Q: What does DFT-r2SCAN give for Nb3Mo4Cr [P4/mmm]?
A: The ε_1 at 633 nm is -6.7 and the optical dielectric constant (imaginary part, 633 nm) is 30.

Q: What does DFT-r2SCAN give for PtBaSi [#14]?
A: The ε_1 at 633 nm is -0.47 and the optical dielectric constant (imaginary part, 633 nm) is 12.